1. orthorhombic Ba2ZnSb2(010) grown on zinc-blende AlSb(110): r²SCAN+rVV10 W_sep 0.53 J/m², minimum atom–atom distance between film and substrate 2.84 Å, interfacial dipole energy -1.78 eV